Calculated properties

DFT-r2SCAN predicts that La2TeF4 in R-3m (at 300 K) has a lattice thermal conductivity along the a axis of 2.9 W/mK, a lattice contribution to the b-axis thermal conductivity of 2.9 W/mK and a lattice thermal conductivity along the c axis of 2.5 W/mK.